Simulation summary

* CoPV in No. 62: r2SCAN + spin-orbit coupling Co orbital magnetic moment (spin quantization axis along b) 0.005 Bohr magnetons, Co orbital moment for magnetization along the c axis 0.006 Bohr magnetons
* clinoenstatite (MgSiO3) in P21/c, Mg vacancy, site 4e at 0.24 0.01 0.46: r2SCAN with HSE06 band edges (1-/2-) level relative to the valence band maximum 2.87 eV, (1-/2-) level's depth below the conduction band minimum 3.85 eV
* AgInSe<sub>3</sub>Zn in No. 8, F<sub>Se</sub> defect, on the 2a site, fractional coordinates 0.5, 0, 0.27: r2SCAN+rVV10 with HSE06 band edges (remark: further charges may be stable) (1+/1-) level relative to the valence band maximum 0.85 eV, (1+/1-) level's depth below the conduction band minimum 0.10 eV
* BiRh<sub>3</sub>Te in No. 26: DFT (r2SCAN) interband part of Im ε(ω) at a photon energy of 3 eV 13, interband part of Im ε(ω) at a photon energy of 5 eV 7.4
* Cd0.625Pb0.375S in P63/mmc, random alloy: hybrid DFT (HSE06) (remark: The cell didn't keep the structure that is given, since the atoms of one kind of site moved 0.66 Å together, its atoms lie 0.49 Å (rms) from their sites and it was strained by 34%, so its values are those of a distorted form) theoretical SOC-corrected band gap 1.58 eV
* CrHfN<sub>7</sub>Nb<sub>5</sub> in No. 107: MACE-MPA-0 (machine-learned potential) formation enthalpy -1.0 eV atom⁻¹
* Al<sub>6</sub>CuIrTi in No. 99, Vac<sub>Al</sub><sup>0</sup> defect (next to 6 Al, 2 Cu and 2 Ir), 36-atom supercell, elemental reference states: hybrid DFT (HSE06) (remark: doubtful: it includes the strain energy of another functional's geometry) E<sub>form</sub> 1.2 eV
* Bi<sub>3</sub>ClS<sub>2</sub>Se<sub>2</sub> in No. 12: hybrid DFT (HSE06) theoretical direct gap E<sub>g</sub>^dir 1.40 eV, theoretical SOC-corrected band gap 0.31 eV, theoretical min. direct gap (incl. SOC) 0.60 eV
* CN<sub>2</sub>O<sub>2</sub>V<sub>2</sub> in No. 164: DFT (r2SCAN) averaged V self-IFC 294 N/m, averaged C self-IFC 869 N/m, averaged O self-IFC 273 N/m, averaged N self-IFC 492 N/m
* Gd<sub>2</sub>O<sub>7</sub>W<sub>2</sub> in No. 88: r2SCAN+U shear elastic modulus 83.5 GPa, Young's modulus 220 GPa, Poisson's ratio 0.32, density 9.38 g/cm3, bulk modulus 199 GPa, A<sub>U</sub> 0.02
* AgAuSn in No. 44: DFT (r2SCAN) theoretical energy gap 0.0 eV
* CoMn<sub>3</sub>Ni<sub>4</sub> in No. 123, uniaxial strain ∥ [110]: +0.8%: MEAM (force field) (remark: not the ground state; without LO-TO splitting) maximum zone-center phonon frequency (no LO-TO splitting) 289 cm⁻¹
* IrK<sub>4</sub>O<sub>6</sub> in No. 167: DFT (r2SCAN) magnetic moment per atom 0.1 μB per atom
* Nb(110)/Si<sub>3</sub>N<sub>4</sub>(10−10) (α-silicon nitride structure): r2SCAN+rVV10 with HSE06 band edges n-SBH 3.60 eV
* Tb2Rh3Sn5 in Cmc21, (010) surface, ending in Rh over Sn and Sn: DFT (r2SCAN) workfunction 4.4 eV
* clinopyroxene GeMgO<sub>3</sub> in No. 15, Vac<sub>Ge</sub> defect: r2SCAN with HSE06 band edges (remark: further charges may be stable) zero-phonon energy for hole capture at a centre of charge -1 2.63 eV, structural relaxation energy after a defect of charge -1 captures a hole 1.59 eV, mean phonon energy E<sub>ph</sub> for capture of a hole by the -1 charge state 43 meV, HR factor S, lower limit (h⁺ capture, charge state -1) 37.3, classical hole capture barrier from the configuration coordinate diagram (initial charge -1) 0.17 eV, vertical emission energy for radiative hole capture by the -1 state 1.03 eV
* Nb<sub>2</sub>Se in No. 129, nonmagnetic calculation: r2SCAN+D4 density 7.62 g/cm3, density of states at the Fermi energy 0.627 per eV per atom
* Na<sub>2</sub>Pb<sub>2</sub>Se<sub>6</sub>U in No. 12: r2SCAN+rVV10 shifted to the HSE06 gap theoretical offset of the absorption onset above the band gap 0.45 eV, energy at which direct absorption first reaches 10 per micrometre 2.27 eV, α<sub>direct</sub> at λ = 589 nm 1.2 per μm, theoretical maximum power conversion efficiency of a 0.5 μm thick solar cell from direct absorption 17.6 %
* AgAsO<sub>4</sub>Zn in No. 82, F<sub>O</sub> defect: r2SCAN with HSE06 band edges (1+/1-) level relative to the valence band maximum 2.07 eV, (1+/1-) level's depth below the conduction band minimum 0.73 eV
* Hf4AsTe5 in C2/m: r2SCAN+rVV10 electron occupation of the 5s subshell per tellurium atom 1.7, occupied Te 5s band centre relative to E<sub>F</sub> -11.60 eV, electron occupation of the 5p subshell per tellurium atom 4.4, occupied Te 5p band centre relative to E<sub>F</sub> -3.19 eV
* CaMgCu2Si2 in P-3m1: DFT (r2SCAN) hyperbolic bandwidth 0.00 eV, interband ε<sub>2</sub> averaged over 800–2500 nm 18
* CsHgKPb in No. 40: DFT (r2SCAN) K<sub>0</sub> 12 GPa
* MnZr4S8 in F-43m: DFT (r2SCAN) average Bader volume of Mn 14.3 Å3, average Bader volume of Zr 12.9 Å3, average Bader volume of S 28.4 Å3
* BrEuO<sub>3</sub>Te in No. 62: DFT (r2SCAN) electron occupation of the 5d subshell per europium atom 1.2, europium 5d band centre (filled states only, valence band top at zero) -2.60 eV, electron occupation of the 4f subshell per europium atom 6.2, europium 4f band centre (filled states only, valence band top at zero) -1.03 eV, electron occupation of the 5s subshell per tellurium atom 1.3, tellurium 5s band centre (filled states only, valence band top at zero) -7.93 eV